With r2SCAN, we obtain for Al on Hf's site next to Al on Hf's site in monoclinic HfO2 (space group P21/c) a binding energy E_b (energy cost of separating the pair) for Al_Hf⁰ + Al_Hf⁰ ⇌ (Al_Hf–Al_Hf)⁰ of 1.46 eV and a binding energy E_b (energy cost of separating the pair) for Al_Hf¹⁻ + Al_Hf¹⁻ ⇌ (Al_Hf–Al_Hf)²⁻ of -0.03 eV.
Calculations on a defect pair of La on the Al site and the Cu interstitial in α-Al2O3 (space group #167) with HSE06 yield a binding energy E_b (energy cost of separating the pair) for Fermi level in the middle of the gap of 0.33 eV and a binding energy E_b (energy cost of separating the pair) for neutral defects of 0.73 eV.
Calculations on a defect pair of Hf on the La site and N on the O site in hexagonal La2O3 (space group #164) with r2SCAN (remark: the host may rearrange around Hf_La–N_O(+6); Hf_La–N_O(+6) may not be converged; the host may rearrange around N_O(+5); N_O(+5) may not be converged) yield a binding energy E_b (energy cost of separating the pair) for Hf_La¹⁺ + N_O⁵⁺ ⇌ (Hf_La–N_O)⁶⁺ of 0.47 eV.
Calculations on a defect pair of As on the Si site and Zr on the Si site in α-quartz SiO2 (space group #154) with HSE06 (remark: the host may rearrange around As_Si–Zr_Si(-1)) yield a binding energy E_b (energy cost of separating the pair) for As_Si¹⁻ + Zr_Si⁰ ⇌ (As_Si–Zr_Si)¹⁻ of 0.99 eV.
With HSE06, we obtain for Si on In's site next to Sn on In's site in CuAu-I ordered InGaAs2 (space group P-4m2) (an ordered alloy) a binding energy E_b (energy cost of separating the pair) for Si_In¹⁺ + Sn_In¹⁺ ⇌ (Si_In–Sn_In)²⁺ of -0.26 eV.
Calculations on Mg on Ti's site next to Mg on Ti's site in anatase TiO2 (space group I41/amd) with HSE06 yield a binding energy E_b (energy cost of separating the pair) for Mg_Ti²⁻ + Mg_Ti²⁻ ⇌ (Mg_Ti–Mg_Ti)⁴⁻ of -0.39 eV.
With PBE0, we obtain for a defect pair of Si on the Hf site and W on the Hf site in ordered Hf0.5Zr0.5O2 (space group #7) (alloy in an ordered configuration) (remark: some electrons of Si_Hf–W_Hf(-6) may be the host's own; Si_Hf–W_Hf(-6) may not be converged; the host may rearrange around Si_Hf–W_Hf(-6); some electrons of Si_Hf(-2) may be the host's own; some electrons of W_Hf(-4) may be the host's own) a binding energy E_b (energy cost of separating the pair) for Si_Hf²⁻ + W_Hf⁴⁻ ⇌ (Si_Hf–W_Hf)⁶⁻ of -0.38 eV.
Calculations on Sn on Ge's site next to Sn on Ge's site in diamond-cubic Ge (space group Fd-3m) with HSE06 yield a binding energy E_b (energy cost of separating the pair) for Fermi level at the valence band maximum of -0.10 eV, a binding energy E_b (energy cost of separating the pair) for Fermi level in the middle of the gap of -0.10 eV, a binding energy E_b (energy cost of separating the pair) for Fermi level at the conduction band minimum of -0.10 eV and a binding energy E_b (energy cost of separating the pair) for neutral defects of -0.10 eV.
Calculations on a defect pair of substitutional Al and substitutional S in diamond cubic Si with HSE06 yield a binding energy E_b (energy cost of separating the pair) for Al_Si¹⁻ + S_Si²⁺ ⇌ (Al_Si–S_Si)¹⁺ of 1.62 eV and a binding energy E_b (energy cost of separating the pair) for Al_Si¹⁻ + S_Si¹⁺ ⇌ (Al_Si–S_Si)⁰ of 1.24 eV.
Calculations on a copper–oxygen divacancy in cuprite Cu2O with r2SCAN yield a binding energy E_b (energy cost of separating the pair) for V_Cu¹⁻ + V_O⁰ ⇌ (V_Cu–V_O)¹⁻ of -0.43 eV.
With HSE06, we obtain for a defect pair of O on the P site and Zn on the Ga site in 3C-GaP a binding energy E_b (energy cost of separating the pair) for Fermi level at the valence band maximum of 0.91 eV, a binding energy E_b (energy cost of separating the pair) for Fermi level in the middle of the gap of 0.91 eV, a binding energy E_b (energy cost of separating the pair) for Fermi level at the conduction band minimum of -0.16 eV and a binding energy E_b (energy cost of separating the pair) for neutral defects of 2.30 eV.
With r2SCAN, we obtain for a defect pair of Ge on the Y site and a missing Y atom in cubic Y2O3 (space group #206) a binding energy E_b (energy cost of separating the pair) for Ge_Y¹⁺ + V_Y³⁻ ⇌ (Ge_Y–V_Y)²⁻ of 1.26 eV.
Calculations on a defect pair of Ca on the Zr site and Hf on the Zr site in monoclinic ZrO2 (space group #14) with HSE06 yield a binding energy E_b (energy cost of separating the pair) for Ca_Zr²⁻ + Hf_Zr⁰ ⇌ (Ca_Zr–Hf_Zr)²⁻ of 0.02 eV.
Calculations on a defect pair of Ge on the Al site and Ge on the Al site in wurtzite AlN with PBE0 (remark: the host may rearrange around Ge_Al–Ge_Al(-2)) yield a binding energy E_b (energy cost of separating the pair) for Ge_Al¹⁻ + Ge_Al¹⁻ ⇌ (Ge_Al–Ge_Al)²⁻ of 0.08 eV.
With HSE06, we obtain for Mo on In's site next to Zr on In's site in bixbyite In2O3 (space group Ia-3) a binding energy E_b (energy cost of separating the pair) for Mo_In³⁺ + Zr_In¹⁺ ⇌ (Mo_In–Zr_In)⁴⁺ of -0.90 eV, a binding energy E_b (energy cost of separating the pair) for Mo_In²⁺ + Zr_In¹⁺ ⇌ (Mo_In–Zr_In)³⁺ of -0.61 eV and a binding energy E_b (energy cost of separating the pair) for Mo_In¹⁺ + Zr_In¹⁺ ⇌ (Mo_In–Zr_In)²⁺ of -0.28 eV.
Calculations on a defect pair of C on the As site and Si on the B site in cubic BAs with HSE06 yield a binding energy E_b (energy cost of separating the pair) for C_As¹⁻ + Si_B¹⁺ ⇌ (C_As–Si_B)⁰ of 1.61 eV.
Calculations on a defect pair of Ca on the Ga site and Li on the Ga site in wurtzite GaN (space group #186) with r2SCAN yield a binding energy E_b (energy cost of separating the pair) for Ca_Ga¹⁻ + Li_Ga¹⁻ ⇌ (Ca_Ga–Li_Ga)²⁻ of 0.04 eV and a binding energy E_b (energy cost of separating the pair) for Ca_Ga¹⁻ + Li_Ga²⁻ ⇌ (Ca_Ga–Li_Ga)³⁻ of -0.92 eV.
Calculations on a defect pair of Al on the Zn site and the H interstitial in sphalerite ZnSe with r2SCAN yield a binding energy E_b (energy cost of separating the pair) for Al_Zn¹⁺ + H_i¹⁺ ⇌ (Al_Zn–H_i)²⁺ of -0.48 eV and a binding energy E_b (energy cost of separating the pair) for Al_Zn¹⁺ + H_i¹⁻ ⇌ (Al_Zn–H_i)⁰ of 0.99 eV.
Calculations on a gallium–antimony divacancy in zinc-blende GaSb (space group #216) with r2SCAN (remark: v_Sb can rearrange into a lower defect) yield a binding energy E_b (energy cost of separating the pair) for V_Ga³⁻ + V_Sb¹⁺ ⇌ (V_Ga–V_Sb)²⁻ of 1.53 eV.
With HSE06, we obtain for a defect pair of Al on the Si site and Al on the Si site in zircon-type ZrSiO4 (remark: Al_Si–Al_Si(+2) can rearrange into a lower defect; the host may rearrange around Al_Si–Al_Si(+2)) a binding energy E_b (energy cost of separating the pair) for Fermi level at the valence band maximum of 0.93 eV.
With HSE06, we obtain for a defect pair of Al on the Sc site and N on the O site in cubic Sc2O3 (space group #206) (remark: Al_Sc–N_O(+5) can rearrange into a lower defect; the host may rearrange around Al_Sc–N_O(+5)) a binding energy E_b (energy cost of separating the pair) for Fermi level at the host's own trapped hole's level of 0.64 eV.
With HSE06, we obtain for Mg on Ga's site next to Te on As's site in zinc-blende GaAs (space group F-43m) a binding energy E_b (energy cost of separating the pair) for Mg_Ga¹⁻ + Te_As¹⁺ ⇌ (Mg_Ga–Te_As)⁰ of 0.46 eV.
With HSE06, we obtain for Cl on S's site next to Se on S's site in 2H-MoS2 (space group P63/mmc) a binding energy E_b (energy cost of separating the pair) for Fermi level at the valence band maximum of 0.00 eV and a binding energy E_b (energy cost of separating the pair) for Fermi level in the middle of the gap of 0.00 eV.
Calculations on a defect pair of Be on the Ga site and Li on the Ga site in beta-Ga2O3 with PBE0 yield a binding energy E_b (energy cost of separating the pair) for Be_Ga⁰ + Li_Ga⁰ ⇌ (Be_Ga–Li_Ga)⁰ of 0.57 eV, a binding energy E_b (energy cost of separating the pair) for Be_Ga¹⁻ + Li_Ga⁰ ⇌ (Be_Ga–Li_Ga)¹⁻ of 0.52 eV, a binding energy E_b (energy cost of separating the pair) for Be_Ga¹⁻ + Li_Ga¹⁻ ⇌ (Be_Ga–Li_Ga)²⁻ of -0.01 eV and a binding energy E_b (energy cost of separating the pair) for Be_Ga¹⁻ + Li_Ga²⁻ ⇌ (Be_Ga–Li_Ga)³⁻ of -0.70 eV.
Calculations on O on C's site next to S on C's site in 4H-SiC (space group P63mc) with HSE06 yield a binding energy E_b (energy cost of separating the pair) for Fermi level in the middle of the gap of -0.13 eV, a binding energy E_b (energy cost of separating the pair) for Fermi level at the conduction band minimum of 0.96 eV and a binding energy E_b (energy cost of separating the pair) for neutral defects of 0.96 eV.
With HSE06, we obtain for a defect pair of C on the B site and a missing N atom in h-BN (space group #194) (remark: C_B–v_N can rearrange into a lower defect) a binding energy E_b (energy cost of separating the pair) for Fermi level at the valence band maximum of -1.42 eV, a binding energy E_b (energy cost of separating the pair) for Fermi level in the middle of the gap of 0.71 eV, a binding energy E_b (energy cost of separating the pair) for Fermi level at the conduction band minimum of 3.98 eV and a binding energy E_b (energy cost of separating the pair) for neutral defects of 2.13 eV.
Calculations on a defect pair of N on the O site and the H interstitial in InGaZnO4 (space group #10) (alloy in an ordered configuration) with HSE06 (remark: N_O–H_i(+5) may not be converged; N_O(+4) may not be converged) yield a binding energy E_b (energy cost of separating the pair) for N_O⁴⁺ + H_i¹⁺ ⇌ (N_O–H_i)⁵⁺ of -1.47 eV.
Calculations on a defect pair of Al on the Si site and La on the Hf site in hafnon (HfSiO4) with HSE06 (remark: Al_Si–La_Hf can rearrange into a lower defect) yield a binding energy E_b (energy cost of separating the pair) for Fermi level in the middle of the gap of -0.47 eV and a binding energy E_b (energy cost of separating the pair) for Fermi level at the conduction band minimum of -0.47 eV.
With HSE06, we obtain for a defect pair of Y on the Ca site and Y on the Ca site in alpha-CaF2 (remark: the host may rearrange around Y_Ca–Y_Ca(-2); the host may rearrange around Y_Ca(-1)) a binding energy E_b (energy cost of separating the pair) for Y_Ca¹⁻ + Y_Ca¹⁻ ⇌ (Y_Ca–Y_Ca)²⁻ of 0.45 eV.
With HSE06, we obtain for a defect pair of Ga on the Sn site and Zn on the Sn site in tetragonal rutile SnO2 (remark: the host may rearrange around Ga_Sn–Zn_Sn(-1)) a binding energy E_b (energy cost of separating the pair) for Fermi level in the middle of the gap of 0.18 eV.
Calculations on a defect pair of Al on the Ge site and N on the O site in rutile GeO2 (space group #136) with HSE06 yield a binding energy E_b (energy cost of separating the pair) for Al_Ge¹⁻ + N_O⁰ ⇌ (Al_Ge–N_O)¹⁻ of -0.20 eV and a binding energy E_b (energy cost of separating the pair) for Al_Ge¹⁻ + N_O¹⁻ ⇌ (Al_Ge–N_O)²⁻ of -1.00 eV.